Calculated properties

According to r2SCAN, Ni$_3$Cu$_4$Au$_2$ (space group C2/m, monoclinic) has a total magnetic moment of 0.66 μB per formula unit.
At the r2SCAN+rVV10 level, Cu$_3$SF (space group Amm2, orthorhombic) shows a net moment of 0.00 μB/formula unit.
According to WC, Mn2AlPt (space group P4/mmm) (remark: not the ground state) has a magnetic moment of 6.64 μB per formula unit.
According to HISS, KMoPO$_5$Cl (space group P4/nmm, tetragonal) (remark: other calculations of this phase find no net moment) has a magnetic moment of 1.00 μB/formula unit.
At the r2SCAN+U level, Cu$_6$CoMo$_4$O$_{16}$ (space group F-43m, cubic) (remark: the magnetic order is undecided) shows a magnetic moment of 3.00 μB per formula unit.
According to HSE06, EuCuSF (space group P4/nmm, tetragonal) has a total magnetic moment of 7.0 μB/formula unit.
According to r2SCAN+U, barium monoferrite (space group Ima2, orthorhombic) has a total spin moment per formula unit of 0.00 μB.
According to r2SCAN, Li$_3$Ni$_2$CoO$_6$ (space group C2, monoclinic) has a magnetic moment of 0.00 μB/formula unit.